Computed values

Formula	Space group	Theory	Result
tetragonal ScMg3Ni4	No. 123	r2SCAN	unscreened plasma energy of free electrons 5.08 eV; least unscreened plasma energy over polarisations 5.00 eV; lowest plasmon 13.84 eV; plasmonic quality −ε1/ε2 at 633 nm 0.56; sunlight absorbed by an opaque piece 36 %; daylight through a 10 nm film 38 %
hexagonal CaIrIn	No. 189	r2SCAN	permittivity at 633 nm (ε1) -1.6; permittivity at 633 nm (ε2) 20
cubic Ba2AmSnO6	No. 225	HSE06	theoretical band gap 2.39 eV
hexagonal BaNiCuSi	No. 187	r2SCAN	reflectance (450 nm) 39 %; reflectance (550 nm) 48 %; reflectance (633 nm) 53 %; reflectance (650 nm) 54 %